Computed values

[r2SCAN+D4+SOC] triclinic ordered AgZnInTe₁.₅Se₁.₅ (P1) (remark: doubtful: it includes the strain energy of another functional's geometry): mixing enthalpy with respect to Cm AgZnInTe₃ and Cm AgZnInSe₃ = 10.71 meV atom⁻¹